Calculated properties

Cu2InTe3 in Cc by r2SCAN+rVV10 => total spin moment per formula unit 0.00 μB
RhSb in Pnma by r2SCAN+rVV10 => total spin moment per formula unit 0.00 μB